First-principles data

At the HSE06 with spin–orbit coupling level, hole transport in Sr<sub>4</sub>As<sub>2</sub>O (I4/mmm, no. 139) shows a S at carrier concentration 1e+18 cm⁻³ and T = 600 K of 621 μV/K, a S at carrier concentration 1e+19 cm⁻³ and T = 600 K of 423 μV/K, a S at carrier concentration 1e+20 cm⁻³ and T = 600 K of 231 μV/K and a S at carrier concentration 1e+21 cm⁻³ and T = 600 K of 89 μV/K.
At the r²SCAN+rVV10 level, RhH<sub>2</sub>F<sub>6</sub> (C2/c, no. 15) shows an average electron effective mass of 36.00 m₀.
According to DFT-r2SCAN, the Ti<sub>4</sub>IrCu (110) surface (P4/mmm, no. 123) (slab thickness = 4.2 Å) has a surface energy σ of 2.13 J/m2.
According to DFT-r2SCAN, manganese gallium nitride (Pm-3m, no. 221) has a dω/dP of the highest-frequency phonon of 8.3 cm-1/GPa, a mode Grüneisen parameter of the highest-frequency phonon of 1.56, a smallest Gruneisen parameter of phonon modes at 50 cm-1 and above of 0.7 and a K<sub>0</sub> of 108 GPa.
According to MS-PBEl, the neutral Mg vacancy (12-fold site) in MgPd<sub>4</sub>As<sub>2</sub> (P1, no. 1) (supercell of 28 atoms) has a DOS within ~0.4 eV of E<sub>F</sub> of 0.404 states/eV per atom.
At the r²SCAN+rVV10 with HSE06 band edges level, SnO<sub>2</sub> (101) with a BaWO<sub>4</sub> (101) overlayer shows a valence band lineup (BaWO<sub>4</sub> measured from SnO<sub>2</sub>) of -0.329 eV and a conduction band lineup (BaWO<sub>4</sub> measured from SnO<sub>2</sub>) of 3.03 eV.
According to DFT-r2SCAN, Ga<sub>8</sub>As<sub>7</sub>P (F-43m, no. 216) has an EFG V<sub>zz</sub> (P) of 0.00 ×10²¹ V/m².
According to DFT-r2SCAN, SrCaSi (P4/nmm, no. 129) has an elastic stiffness C11 of 69.9 GPa, an elastic stiffness C12 of 3.2 GPa, an elastic stiffness C13 of 26.4 GPa, an elastic stiffness C33 of 63.4 GPa, an elastic stiffness C44 of 18.1 GPa and an elastic stiffness C66 of 22.9 GPa.
At the DFT-r2SCAN level, Ba<sub>2</sub>Zn<sub>2</sub>B<sub>6</sub>O<sub>13</sub> (P-1, no. 2) shows a Pugh's ratio B/G of 2.21, a longitudinal speed of sound of 5.04 km/s, a v<sub>t</sub> of 2.68 km/s, a v<sub>m</sub> of 2.99 km/s, a Θ<sub>D</sub> of 387 K and a minimal lattice thermal conductivity (k<sub>min</sub>) of 1.1 W/(m K).
According to DFT-r2SCAN, pyrite-type palladium disulfide has a reflectivity at 450 nm of 35 %, a reflectivity at 550 nm of 31 %, a reflectivity at 633 nm of 17 % and a reflectivity at 650 nm of 13 %.
According to DFT-PBEsol, LiTiRhGe (F-43m) has a static dielectric constant κ of 31.2.
At the r²SCAN with HSE06 band edges level, largely disordered CaNi on amorphous Al2O3 with 7 O/nm² between them (remark: a learned potential made the glass; doubtful) shows a Schottky barrier to the valence band of 5.344 eV.